DFT results

* AgAlGa₃ (space group P6₃mc, hexagonal): r2SCAN meta-GGA hull distance 99 meV per atom, cohesive energy 2.91 eV/atom, electronic density of states at the Fermi level N(EF) 0.32 per eV per atom, unrenormalized Sommerfeld coefficient γ0 3.80 mJ/(mol K²), density 6.72 g/cm3
* Co₃Fe₅ (space group P4/mmm, tetragonal): r2SCAN meta-GGA hull distance 2 meV per atom, cohesive energy 4.87 eV/atom, electronic density of states at the Fermi level N(EF) 0.35 per eV per atom, unrenormalized Sommerfeld coefficient γ0 6.56 mJ/(mol K²), density 8.25 g/cm3
* Cu₂F₅Ni (space group Cmcm, orthorhombic): r2SCAN+U entropy of lattice vibrations at 50 K 21.6 J/(mol K), entropy of lattice vibrations at 100 K 68.0 J/(mol K), entropy of lattice vibrations at 200 K 156.0 J/(mol K), entropy of lattice vibrations at 298 K 222.4 J/(mol K), entropy of lattice vibrations at 600 K 352.8 J/(mol K), entropy of lattice vibrations at 1000 K 452.8 J/(mol K)
* Au₃Ca₃In (space group C2/m, monoclinic): r2SCAN meta-GGA hull distance 66 meV per atom, cohesive energy 3.46 eV/atom, electronic density of states at the Fermi level N(EF) 0.50 per eV per atom, unrenormalized Sommerfeld coefficient γ0 8.33 mJ/(mol K²), density 7.76 g/cm3, formation energy with SOC -0.765 eV/atom
* Zr2TaNbGe2 (space group Immm): PBEsol+DMFT Sommerfeld coefficient 6.876 mJ/(mol K²)
* Ca₂MgP₃Pd₄ (space group P4̄m2, tetragonal): r2SCAN meta-GGA hull distance 113 meV per atom, cohesive energy 4.12 eV/atom, electronic density of states at the Fermi level N(EF) 0.48 per eV per atom, unrenormalized Sommerfeld coefficient γ0 11.3 mJ/(mol K²), density 5.90 g/cm3
* AuZr₂ (space group C2/m, monoclinic), element: Au: r2SCAN, harmonic, at constant volume harmonic vibrational heat capacity at 298 K calculated with r2SCAN 72.0 J/(mol K)
* amorphous In₂O₃–SnO₂–WO₃–MgO (52.7 mol% In₂O₃, 29 mol% SnO₂, 10.7 mol% WO₃, 7.6 mol% MgO): r2SCAN+rVV10 (remark: a learned potential made the glass) vibrational entropy (300 K) 2.61 k_B per atom, zero-point energy (ZPE) 63.7 meV per atom
* Ge₂S₂Te (space group Cc, monoclinic): r2SCAN+rVV10 entropy of lattice vibrations at 50 K 37.0 J/(mol K), entropy of lattice vibrations at 100 K 79.0 J/(mol K), entropy of lattice vibrations at 200 K 143.0 J/(mol K), entropy of lattice vibrations at 298 K 187.0 J/(mol K), entropy of lattice vibrations at 600 K 270.5 J/(mol K), entropy of lattice vibrations at 1000 K 333.5 J/(mol K)
* amorphous Ge35Sb35Se30: r2SCAN+rVV10 (remark: a learned potential made the glass) vibrational entropy (300 K) 5.04 k_B per atom, zero-point energy (ZPE) 24.4 meV per atom
* SrCaGa2N2 (space group P4mm): r2SCAN meta-GGA heat capacity Cv at 50 K 34.8 J/(mol K), heat capacity Cv at 100 K 77.4 J/(mol K), heat capacity Cv at 200 K 115.2 J/(mol K), heat capacity Cv at 298 K 130.2 J/(mol K), heat capacity Cv at 600 K 144.0 J/(mol K), heat capacity Cv at 1000 K 147.6 J/(mol K)
* fcc Co: r2SCAN, quasi-harmonic to first order, at constant pressure, with the electrons' part, if any CP (r²SCAN, T = 300 K) 23.6 J/(mol K); vs experiment: Co (hcp, P63/mmc): heat capacity 5.95 cal/(mol K)
* Ba3PtSn3 (space group C2/m): r2SCAN meta-GGA hull distance 79 meV per atom, cohesive energy 3.90 eV/atom, electronic density of states at the Fermi level N(EF) 0.51 per eV per atom, unrenormalized Sommerfeld coefficient γ0 8.33 mJ/(mol K²), density 6.61 g/cm3, formation energy with SOC -0.810 eV/atom
* amorphous Ge33As17Te50: r2SCAN+rVV10 (remark: a learned potential made the glass) vibrational entropy (300 K) 5.38 k_B per atom, zero-point energy (ZPE) 22.3 meV per atom
* ScPd9Te2 (space group P4/mmm): r2SCAN meta-GGA hull distance 82 meV per atom, cohesive energy 4.19 eV/atom, electronic density of states at the Fermi level N(EF) 0.69 per eV per atom, unrenormalized Sommerfeld coefficient γ0 19.6 mJ/(mol K²), density 10.61 g/cm3, formation energy with SOC -0.391 eV/atom
* Al₁₀CaPd₂ (space group Cmcm, orthorhombic): r2SCAN meta-GGA hull distance 36 meV per atom, cohesive energy 3.95 eV/atom, electronic density of states at the Fermi level N(EF) 0.34 per eV per atom, unrenormalized Sommerfeld coefficient γ0 10.3 mJ/(mol K²), density 4.01 g/cm3
* τ-B₆Co₂₀Ti₃: r2SCAN meta-GGA heat capacity per unit mass at 300 K 0.458 kJ/(kg K), Cel 14 J/(mol K)
* LaNi3Al2 (space group P6/mmm): r2SCAN meta-GGA hull distance 47 meV per atom, cohesive energy 4.69 eV/atom, electronic density of states at the Fermi level N(EF) 0.54 per eV per atom, unrenormalized Sommerfeld coefficient γ0 7.56 mJ/(mol K²), density 6.53 g/cm3
* HfPd₆Ta (space group P6₃/mmc, hexagonal): r2SCAN meta-GGA hull distance 29 meV per atom, cohesive energy 5.52 eV/atom, electronic density of states at the Fermi level N(EF) 0.30 per eV per atom, unrenormalized Sommerfeld coefficient γ0 5.76 mJ/(mol K²), density 13.37 g/cm3, formation energy with SOC -0.653 eV/atom
* Hf₂RhTa₂ (space group I4/mmm, tetragonal): r2SCAN meta-GGA hull distance 18 meV per atom, cohesive energy 7.19 eV/atom, electronic density of states at the Fermi level N(EF) 0.93 per eV per atom, unrenormalized Sommerfeld coefficient γ0 10.95 mJ/(mol K²), density 14.91 g/cm3, formation energy with SOC -0.374 eV/atom
* VW (space group Cmmm, orthorhombic), (100) slab, thickness t = 4.6 Å: PBEsol+DMFT Sommerfeld coefficient 10.334 mJ/(mol K²)
* CrMnRb₂S₄ (space group Fddd, orthorhombic): r2SCAN+rVV10 entropy of lattice vibrations at 50 K 48.0 J/(mol K), entropy of lattice vibrations at 100 K 116.8 J/(mol K), entropy of lattice vibrations at 200 K 217.6 J/(mol K), entropy of lattice vibrations at 298 K 287.2 J/(mol K), entropy of lattice vibrations at 600 K 420.0 J/(mol K), entropy of lattice vibrations at 1000 K 520.8 J/(mol K)
* Dy₂EuS₄ (space group Pnma, orthorhombic): r2SCAN meta-GGA heat capacity Cv at 50 K 53.9 J/(mol K), heat capacity Cv at 100 K 107.8 J/(mol K), heat capacity Cv at 200 K 150.5 J/(mol K), heat capacity Cv at 298 K 163.1 J/(mol K), heat capacity Cv at 600 K 171.5 J/(mol K), heat capacity Cv at 1000 K 173.6 J/(mol K)
* Ni₅Pt₂Rh₅ (space group C2/m, monoclinic): r2SCAN meta-GGA hull distance 48 meV per atom, cohesive energy 5.16 eV/atom, electronic density of states at the Fermi level N(EF) 1.02 per eV per atom, unrenormalized Sommerfeld coefficient γ0 28.8 mJ/(mol K²), density 12.8 g/cm3, formation energy with SOC -0.007 eV/atom